Simulation summary

formula & space group & method & result \\
\hline
intermetallic CeAgPb & P6₃mc & r²SCAN & maximum local spin magnetic moment μ_spin within a sphere 1.08 μ_B; energy of the lowest competing magnetic order relative to the lowest altermagnetic order -16 meV per magnetic atom \\
MnAu4Al & C2/m & r²SCAN & maximum local spin magnetic moment μ_spin within a sphere 4.18 μ_B \\